Simulation summary

compound	symmetry	case	method	remark	result
SrCa$_2$Sc$_6$O$_{12}$	P$\bar{3}$	-	HSE06	-	calculated energy gap 4.6 eV
UNp$_3$N$_4$	I4/mmm	-	r2SCAN	-	total magnetic moment per atom 0.0 μB per atom
LiAcOBr2	P4/nmm	-	r2SCAN	-	average Bader volume of Li 4.2 Å³; average Bader volume of Ac 22.8 Å³; average Bader volume of O 13.9 Å³; average Bader volume of Br 38.4 Å³
C22H20N2O3	P1	-	r2SCAN+rVV10	-	ΔH$_f$ 0.0 eV per atom
Ba$_2$SrCaV$_2$W$_2$O$_{12}$	R$\bar{3}$	-	HSE06	-	volume per atom 13 A^3/atom
Mg$_6$MnN$_5$	P6$_3$/mcm	-	r2SCAN shifted to the HSE06 gap	-	photon energy at which the direct absorption coefficient reaches 1 μm⁻¹ 3.24 eV; calculated absorption onset relative to the band gap 0.64 eV; photon energy at which the direct absorption coefficient reaches 10 μm⁻¹ 3.62 eV; absorption coefficient at 589 nm from direct transitions 0.00 per μm; theoretical maximum power conversion efficiency of a 0.5 μm thick solar cell from direct absorption 3.7 %
Pt$_2$NiGe	I4/mcm	-	r2SCAN	-	ε$_2$^inter(0.5 eV) 35; ε$_2$^inter(0.75 eV) 30; ε$_2$^inter(1 eV) 35; ε$_2$^inter(1.25 eV) 34; ε$_2$^inter(1.5 eV) 42; ε$_2$^inter(2 eV) 46
AuSnTe	P2$_1$3	-	the RPA on the rivals' mixture (on r2SCAN's orbitals)	-	energy above the mixture of competing phases (RPA) 13 meV per atom
Hf$_2$Pt$_2$GaSb	I$\bar{4}$2d	-	r2SCAN shifted to the HSE06 gap	-	refractive index perpendicular to the c axis at 589 nm 5.07; refractive index n$_c$ at 589 nm 5.08
Pt$_2$S$_2$SeTe	P2$_1$/m	at a pressure of 0.5 GPa	LDA	-	calculated energy gap 0.0 eV
WCo$_5$Ga$_4$	P4/mmm	-	r2SCAN	-	net spin magnetic moment including spin–orbit interaction 0.08 μB per formula unit
Ti$_6$InSn	P$\bar{6}$m2	-	r2SCAN	-	ΔH$_f$ -0.3 eV per atom
PbCeAg$_2$Cl$_8$	P2/m	-	r2SCAN+rVV10 shifted to the HSE06 gap	-	refractive index n at 45° from [100] (λ = 589 nm) 1.54; b-axis refractive index at 589 nm 2.13; refractive index at 43° from [001] at a wavelength of 589 nm 2.86
perovskite GdScO$_3$	-	-	r2SCAN	-	ΔH$_f$ -3.8 eV per atom
MnFe$_7$(114) slab	I4/mmm	-	r2SCAN	-	surface formation energy 2.3 J/m²
BiPtScO$_6$	P4$_2$nm	at T = 600 K	r2SCAN	-	ω at 50% κ$_{ph}$ accumulation 62 1/cm; ω at 90% κ$_{ph}$ accumulation 130 1/cm
Y4AsSe3	P63/mmc	-	PBEsol	-	bulk modulus 83 GPa
C15 LuFe$_2$	Fd$\bar{3}$m	-	PET-OMATPES (a learned potential that was trained on r2SCAN), at its own relaxed structure and not DFT's	-	ΔH$_f$ -0.1 eV per atom
Sc3MoMn8	P1	-	r2SCAN	-	volume per atom 16 A^3/atom
AlCl4	C2/m	-	r2SCAN+rVV10	without LO-TO splitting	maximum zone-center phonon frequency (no LO-TO splitting) 549 1/cm
Tl$_2$SrZrSe$_4$	P2/m	-	r2SCAN+rVV10	-	magnitude of the Zr quadrupole coupling constant 30.2 MHz; maximum zirconium nuclear quadrupole resonance (NQR) frequency 8.99 MHz
PdInGa$_5$	P4/mmm	-	r2SCAN	-	principal EFG component V$_{zz}$ at the Pd site -1.85 ×10²¹ V/m²; Pd-site field-gradient asymmetry parameter 0.00; magnitude of the Pd quadrupole coupling constant 29.6 MHz; maximum palladium nuclear quadrupole resonance (NQR) frequency 8.87 MHz; principal EFG component V$_{zz}$ at the In site 6.75 ×10²¹ V/m²; In-site field-gradient asymmetry parameter 0.00
TiBiSe2	P-6m2	-	TM	-	total magnetic moment per atom 0.2 μB per atom
CaGaSb$_2$	Pbam	-	r2SCAN	-	volumetric mass density 5.00 g/cc; formation energy ΔE$_{cp}$ relative to the most competing phases 70 meV per atom; atomisation energy per atom 3.10 eV per atom; DOS(E$_F$) 0.06 per eV per atom
Cu(C$_4$H$_4$N$_2$)(SCN)	P2$_1$	-	r2SCAN+rVV10 and r2SCAN	-	hole Fröhlich coupling constant 2.30; hole polaron binding energy 48 meV; polaron-renormalised hole mass 4.0 m₀; average ħω_LO 19 meV
amorphous TeO2	-	Cl on O's site	HSE06	this method failed its lab check; a learned potential made the glass; the carrier often lies away from the defect	site-to-site standard deviation of the ε(0/-1) transition level relative to the valence band maximum 0.30 eV; site-to-site standard deviation of the ε(+1/-1) transition level relative to the valence band maximum 0.17 eV
C$_8$H$_{18}$N$_8$O$_4$S$_2$	P2$_1$/c	-	r2SCAN+rVV10 shifted to the HSE06 gap	-	photon energy at which the direct absorption coefficient reaches 1 μm⁻¹ 4.46 eV; calculated absorption onset relative to the band gap 0.07 eV; photon energy at which the direct absorption coefficient reaches 10 μm⁻¹ 4.51 eV; absorption coefficient at 589 nm from direct transitions 0.00 per μm; theoretical maximum power conversion efficiency of a 0.5 μm thick solar cell from direct absorption 0.0 %
Ba$_2$DyPaS$_6$	P2$_1$/c	-	r2SCAN+rVV10 shifted to the HSE06 gap	4f levels left out	photon energy at which the direct absorption coefficient reaches 1 μm⁻¹ 3.24 eV; calculated absorption onset relative to the band gap 0.09 eV; photon energy at which the direct absorption coefficient reaches 10 μm⁻¹ 3.37 eV; absorption coefficient at 589 nm from direct transitions 0.00 per μm; theoretical maximum power conversion efficiency of a 0.5 μm thick solar cell from direct absorption 2.6 %
Ge$_3$AsP$_2$	C2/m	-	HSE06+SOC	-	undoped thermopower at 600 K with ∇T along the direction of best electrical conduction 568 uV/K; thermopower S at 600 K (undoped, direction of second-highest electrical conductivity) -326 uV/K; thermopower S at 900 K (undoped, direction of second-highest electrical conductivity) -248 uV/K; intrinsic S at T = 600 K along the principal axis with the smallest σ -940 uV/K; intrinsic S at T = 900 K along the principal axis with the smallest σ -742 uV/K
Ca$_{1.5}$Sr$_{0.5}$SiO$_4$	P2$_1$/c	random mixed crystal	HSE06	-	calculated energy gap 6.5 eV
cubic ZrP$_2$O$_7$(100) slab	Pa$\bar{3}$	O termination above P, from the bulk band edges	HSE06	-	conduction band minimum below the vacuum level 4.3 eV
LiGaSiO$_4$	Pna2$_1$	-	r2SCAN	without LO-TO splitting	maximum zone-center phonon frequency (no LO-TO splitting) 1056 1/cm